Task: estimate the r²SCAN, of the electrons alone, at long wavelengths result for SrTi2O5 [Cmcm].
Answer: n_max − n_min 0.071 and refraction index 2.284